Simulation summary

formula & space group & system & method & result \\
\hline
monoclinic TaTe2Br2 & C2/m & - & r²SCAN+rVV10 & volume 29.1 Å³/atom \\
CoCuAl & I4mm & - & PBEsol+DMFT & largest lasting moment of a d shell in the paramagnet 0.194 μB; largest instantaneous moment of a d shell 1.370 μB; mass enhancement of the quasiparticles 1.376 \\
B2 PrMg(110)/orthorhombic Ca3GeO(121) & - & - & r²SCAN+rVV10 & shortest distance across 3.04 Å; interface dipole 1.64 eV \\
tetragonal KBa2AsO & P4/mmm & - & r²SCAN+rVV10 & electron mass (in the ab plane) 0.49 m_e; electron mass (along c) 0.13 m_e \\
tetragonal Ca4Mn3RuSi4 & P-4m2 & - & DFT (r2SCAN) & states at the Fermi level per eV per atom of its element (Ca 3d) 0.21; states at the Fermi level per eV per atom of its element (Mn 3d) 0.22; states at the Fermi level per eV per atom of its element (Ru 4d) 0.62; states at the Fermi level per eV per atom of its element (Si 3p) 0.17 \\
tetragonal YZnSbO & P4/nmm & - & DFT (r2SCAN) & electron Frohlich coupling 1.22; electron polaron binding 39 meV; electron polaron mass 1.1 m_e; hole Frohlich coupling 0.924; hole polaron binding 30 meV; hole polaron mass 0.41 m_e \\
rhombohedral La2RhAg & R3m & - & DFT (r2SCAN) & colour CIELAB (L*) 75; colour CIELAB (a*) 0.00; colour CIELAB (b*) 3; colour CIELAB (C*) 3 \\
tetragonal Sc2ZrGa2 & P4/mbm & - & DFT (r2SCAN) & mean spins with what they induce (Zr) 1.93 μB \\
β-hafnium molybdate & C2/c & (001) plane strained biaxially by -1% & WC & theoretical smallest direct gap 2.945 eV \\
(105) orthorhombic ordered CaSe0.8S0.2 surface & Immm & Ca5Se4S termination above Ca5Se4S & r²SCAN+rVV10 & tensile surface stress averaged over directions 1.0 N/m \\
rhombohedral Cs3In2Cl9 & R-3c & neutral chlorine vacancy defect, 36f position, fractional coordinates 0.0, 0.17, 0.41, chlorine-rich environment & r²SCAN+rVV10 & formation energy 3.17 eV \\
trigonal KAgUCl6 & P-31c & - & r²SCAN+U & magnetic moment 0.22 μB/atom \\